First-principles data

Formula & experiment & Theory & Remark & Result \\
\hline
Fm-3m Al(110) on I4/mmm Ca4Bi2O(001), fit 2 & - & r2SCAN+rVV10 with HSE06 band edges & this method failed a lab check: a barrier's change between two metals on one substrate & E$_c$ − E$_F$ at the interface 0.735 eV; E$_F$ − E$_v$ at the interface 0.188 eV \\
Ta2AlC on InAlAs2(001) & - & r2SCAN with HSE06 band edges & this method failed its lab check & E$_c$ − E$_F$ at the interface 0.62 eV; E$_F$ − E$_v$ at the interface 0.74 eV \\
CaHBr (001) covered by YGe (001) & - & r2SCAN+rVV10 with HSE06 band edges & this method failed a lab check: a barrier's change between two metals on one substrate & E$_c$ − E$_F$ at the interface 0.62 eV; E$_F$ − E$_v$ at the interface 4.54 eV \\
Zn (0001) in contact with SrF$_2$ (111) & - & r2SCAN+rVV10 with HSE06 band edges & - & E$_c$ − E$_F$ at the interface 3.43 eV \\
cubic CdS (110) covered by Ag (110) & Ag on CdS: Schottky barrier for electrons = 0.56 eV (300 K, n-type, highest reported value) & r2SCAN+rVV10 with HSE06 band edges & this method failed a lab check: a barrier's change between two metals on one substrate & E$_c$ − E$_F$ at the interface 0.550 eV; E$_F$ − E$_v$ at the interface 1.56 eV \\
Zr$_5$Si$_3$ deposited on In$_2$AsP (001) & - & r2SCAN with HSE06 band edges & this method failed a lab check: a barrier's change between two contacts on one III–V crystal; this method failed a lab check: a barrier's change between two nitrides or other such compounds on Si or Ge & E$_c$ − E$_F$ at the interface -0.02 eV; E$_F$ − E$_v$ at the interface 0.77 eV \\
SrMg$_2$Sb$_2$ (0001) covered by Zr$_5$Ge$_3$ (0001) & - & r2SCAN+rVV10 with HSE06 band edges & this method failed a lab check: a barrier's change between two metals on one substrate & E$_c$ − E$_F$ at the interface 0.09 eV; E$_F$ − E$_v$ at the interface 1.20 eV \\
Pbcn FeAl3Si2(001) on I4/mmm SnF4(001) & - & r2SCAN+rVV10 with HSE06 band edges & this method failed a lab check: a barrier's change between two metals on one substrate & E$_c$ − E$_F$ at the interface 0.256 eV; E$_F$ − E$_v$ at the interface 5.29 eV \\
C$_{49}$-TiSi$_2$ deposited on Si (001), with segregated Sr & - & r2SCAN with HSE06 band edges & this method failed its lab check & E$_c$ − E$_F$ at the interface 0.09 eV; E$_F$ − E$_v$ at the interface 1.03 eV \\
Ba$_3$P$_4$ (010) covered by ZrH$_2$ (101) & - & r2SCAN+rVV10 with HSE06 band edges & this method failed a lab check: a barrier's change between two metals on one substrate & E$_c$ − E$_F$ at the interface 0.205 eV; E$_F$ − E$_v$ at the interface 0.865 eV \\
R-3m Pt2Te3(0001) on Pnma BaCl2(001) & - & r2SCAN+rVV10 with HSE06 band edges & this method failed a lab check: a barrier's change between two metals on one substrate & E$_c$ − E$_F$ at the interface 3.53 eV; E$_F$ − E$_v$ at the interface 2.72 eV \\
GdB$_6$ deposited on InAlAs$_2$ (001) & - & r2SCAN with HSE06 band edges & this method failed its lab check; 4f levels left out & E$_c$ − E$_F$ at the interface 0.14 eV; E$_F$ − E$_v$ at the interface 1.22 eV \\